First-principles data

* rhombohedral CdInSbTe (No. 160): hybrid DFT (HSE06) formation energy -0.40 eV per atom